DFT results

Pd2Sr3Zn (space group Pnma, no. 62) by r2SCAN meta-GGA -> palladium 4d occupation number per atom 9.7, occupied Pd 4d band centre relative to EF -2.76 eV, zinc 3d occupation number per atom 10, occupied Zn 3d band centre relative to EF -7.43 eV
Al3AuCa (space group I4mm, no. 107) by r2SCAN meta-GGA -> gold 5d occupation number per atom 9.6, occupied Au 5d band centre relative to EF -5.57 eV, aluminum 3p occupation number per atom 2.5, occupied Al 3p band centre relative to EF -3.12 eV
Sc6TeO12 (space group R-3) by r2SCAN meta-GGA -> oxygen 2p occupation number per atom 5.0, mean energy of the filled oxygen 2p states measured from the valence band edge -1.92 eV
CrGe3La (space group P6_3/mmc, no. 194) by r2SCAN meta-GGA -> lanthanum 5d occupation number per atom 2.2, occupied La 5d band centre relative to EF -3.69 eV, lanthanum 4f occupation number per atom 0.2, occupied La 4f band centre relative to EF -1.89 eV, chromium 3d occupation number per atom 5.1, occupied Cr 3d band centre relative to EF -2.37 eV
Ga4Pt3RhY2 (space group P-4m2, no. 115) by r2SCAN meta-GGA -> gallium 4s occupation number per atom 1.1, occupied Ga 4s band centre relative to EF -7.09 eV, gallium 4p occupation number per atom 2.2, occupied Ga 4p band centre relative to EF -3.50 eV
Ba2Ge7Mg12 (space group P-3, no. 147) by r2SCAN meta-GGA -> barium 5p occupation number per atom 6.0, mean energy of the filled barium 5p states measured from the valence band edge -14.07 eV, germanium 4s occupation number per atom 1.7, mean energy of the filled germanium 4s states measured from the valence band edge -8.52 eV, germanium 4p occupation number per atom 4.5, mean energy of the filled germanium 4p states measured from the valence band edge -2.32 eV
LiHgO (space group C2/m) by r²SCAN+rVV10 -> mercury 5d occupation number per atom 9.8, mean energy of the filled mercury 5d states measured from the valence band edge -6.09 eV, oxygen 2p occupation number per atom 5.3, mean energy of the filled oxygen 2p states measured from the valence band edge -1.91 eV
Pt(NH3)2(OH)Cl·H2O (space group P2_1/c, no. 14) by r²SCAN+rVV10 -> oxygen 2p occupation number per atom 5.0, mean energy of the filled oxygen 2p states measured from the valence band edge -4.34 eV, chlorine 3p occupation number per atom 5.5, mean energy of the filled chlorine 3p states measured from the valence band edge -2.76 eV
Sr2Pd4GaGe3 (space group P-4m2) by r2SCAN meta-GGA -> germanium 4s occupation number per atom 1.5, occupied Ge 4s band centre relative to EF -8.73 eV, germanium 4p occupation number per atom 3.0, occupied Ge 4p band centre relative to EF -2.98 eV
Ce2CmO6 (space group P-3m1) by r2SCAN meta-GGA -> Cm 5f electron count per atom (filled states) 6.8, centre of gravity of the filled curium 5f states with respect to the Fermi energy -1.89 eV, oxygen 2p occupation number per atom 4.6, occupied O 2p band centre relative to EF -2.36 eV
C11H9CuN2O6P (space group P-1, no. 2) by r²SCAN+rVV10 -> nitrogen 2p occupation number per atom 3.5, mean energy of the filled nitrogen 2p states measured from the valence band edge -5.11 eV, hydrogen 1s occupation number per atom 0.6, mean energy of the filled hydrogen 1s states measured from the valence band edge -6.53 eV, copper 3d occupation number per atom 9.2, mean energy of the filled copper 3d states measured from the valence band edge -2.06 eV
Br6Cd2LiTl (space group C2/c, no. 15) by r²SCAN+rVV10 -> thallium 6s occupation number per atom 2.0, mean energy of the filled thallium 6s states measured from the valence band edge -3.38 eV, thallium 6p occupation number per atom 0.8, cadmium 4d occupation number per atom 10, mean energy of the filled cadmium 4d states measured from the valence band edge -7.81 eV, bromine 4p occupation number per atom 5.6
Ca5Ge2Sb2 (space group Cmce) by r²SCAN+rVV10 -> antimony 5p occupation number per atom 4.8, occupied Sb 5p band centre relative to EF -1.59 eV
MgRh4Zn2Sn (space group P4/mmm) by r2SCAN meta-GGA -> rhodium 4d occupation number per atom 8.7, occupied Rh 4d band centre relative to EF -2.18 eV, zinc 3d occupation number per atom 10, occupied Zn 3d band centre relative to EF -6.91 eV, tin 5s occupation number per atom 1.3, occupied Sn 5s band centre relative to EF -8.47 eV
ScMg4Au5 (space group P4/mmm) by r2SCAN meta-GGA -> scandium 3d occupation number per atom 2.0, occupied Sc 3d band centre relative to EF -2.54 eV, gold 5d occupation number per atom 9.8, occupied Au 5d band centre relative to EF -5.08 eV
Cl6Hg3PaS2 (space group C2/m, no. 12) by r²SCAN+rVV10 -> mercury 5d occupation number per atom 9.9, occupied Hg 5d band centre relative to EF -7.84 eV, protactinium 6d occupation number per atom 2.2, sulfur 3p occupation number per atom 4.7
EuY3(PO4)4 (space group Cm) by r2SCAN meta-GGA -> phosphorus 3p occupation number per atom 1.0, mean energy of the filled phosphorus 3p states measured from the valence band edge -5.06 eV, oxygen 2p occupation number per atom 5.0, mean energy of the filled oxygen 2p states measured from the valence band edge -2.63 eV
BiInSe5Sr2 (space group Cmc2_1, no. 36) by r²SCAN+rVV10 -> selenium 4p occupation number per atom 4.9, mean energy of the filled selenium 4p states measured from the valence band edge -1.97 eV
MgSnTm (space group I4/mmm, no. 139) by r2SCAN meta-GGA -> thulium 5d occupation number per atom 2.2, occupied Tm 5d band centre relative to EF -1.90 eV, tin 5s occupation number per atom 1.4, occupied Sn 5s band centre relative to EF -7.59 eV, tin 5p occupation number per atom 3.6, occupied Sn 5p band centre relative to EF -2.25 eV
TlIn3Br4 (space group Cmmm) by r²SCAN+rVV10 -> bromine 4p occupation number per atom 5.3, mean energy of the filled bromine 4p states measured from the valence band edge -3.26 eV
AcCrO6Po (space group P-31c, no. 163) by r2SCAN meta-GGA -> chromium 3d occupation number per atom 4.0, mean energy of the filled chromium 3d states measured from the valence band edge -2.20 eV, actinium 6d occupation number per atom 0.9, mean energy of the filled actinium 6d states measured from the valence band edge -3.77 eV, actinium 5f occupation number per atom 0.4, mean energy of the filled actinium 5f states measured from the valence band edge -3.15 eV
Ba3Ag4Ga4 (space group Immm) by r2SCAN meta-GGA -> barium 5p occupation number per atom 6.0, occupied Ba 5p band centre relative to EF -13.78 eV, silver 4d occupation number per atom 9.8, occupied Ag 4d band centre relative to EF -5.08 eV, gallium 4s occupation number per atom 1.6, occupied Ga 4s band centre relative to EF -5.89 eV
LuIn2Sn (space group P4/mmm) by r2SCAN meta-GGA -> lutetium 5d occupation number per atom 2.4, occupied Lu 5d band centre relative to EF -2.80 eV, lutetium 4f occupation number per atom 14, occupied Lu 4f band centre relative to EF -5.77 eV, indium 5s occupation number per atom 1.1, occupied In 5s band centre relative to EF -5.55 eV
Al2MgSrZn (space group Imm2, no. 44) by r2SCAN meta-GGA -> zinc 3d occupation number per atom 10, occupied Zn 3d band centre relative to EF -7.36 eV, aluminum 3p occupation number per atom 3.0, occupied Al 3p band centre relative to EF -2.18 eV
AsNSr3 (space group C2/m, no. 12) by r²SCAN+rVV10 -> arsenic 4s occupation number per atom 1.8, mean energy of the filled arsenic 4s states measured from the valence band edge -9.60 eV, arsenic 4p occupation number per atom 4.9, mean energy of the filled arsenic 4p states measured from the valence band edge -1.56 eV, nitrogen 2p occupation number per atom 4.8, mean energy of the filled nitrogen 2p states measured from the valence band edge -1.46 eV
InPd8Pt2 (space group C2/m, no. 12) by r2SCAN meta-GGA -> palladium 4d occupation number per atom 9.3, occupied Pd 4d band centre relative to EF -2.55 eV, platinum 5d occupation number per atom 9.0, occupied Pt 5d band centre relative to EF -2.91 eV, indium 5s occupation number per atom 1.1, occupied In 5s band centre relative to EF -6.42 eV
Co2Lu2Pb (space group Cmmm, no. 65) by r2SCAN meta-GGA -> lead 6s occupation number per atom 1.5, occupied Pb 6s band centre relative to EF -9.05 eV, lead 6p occupation number per atom 3.0, occupied Pb 6p band centre relative to EF -2.50 eV
LiNi2P2 (space group I4/mmm, no. 139) by r2SCAN meta-GGA -> nickel 3d occupation number per atom 8.9, occupied Ni 3d band centre relative to EF -2.63 eV, phosphorus 3p occupation number per atom 3.9, occupied P 3p band centre relative to EF -5.07 eV
EuPb3 (space group Pm-3m, no. 221) by r2SCAN meta-GGA -> europium 5d occupation number per atom 1.8, occupied Eu 5d band centre relative to EF -3.31 eV, europium 4f occupation number per atom 6.9, occupied Eu 4f band centre relative to EF -0.65 eV, lead 6s occupation number per atom 1.6, occupied Pb 6s band centre relative to EF -8.54 eV
LaFe5Al7 (space group Imm2) by r2SCAN meta-GGA -> aluminum 3p occupation number per atom 2.3, occupied Al 3p band centre relative to EF -3.60 eV
Sc5Ir4Pt (space group P4/mmm) by r2SCAN meta-GGA -> scandium 3d occupation number per atom 1.9, occupied Sc 3d band centre relative to EF -3.01 eV, iridium 5d occupation number per atom 8.1, occupied Ir 5d band centre relative to EF -3.03 eV, platinum 5d occupation number per atom 9.1, occupied Pt 5d band centre relative to EF -3.88 eV
Co8Ge3Mn4Si (space group R-3m, no. 166) by r2SCAN meta-GGA -> germanium 4p occupation number per atom 3.3, occupied Ge 4p band centre relative to EF -4.69 eV, silicon 3p occupation number per atom 3.2, occupied Si 3p band centre relative to EF -4.67 eV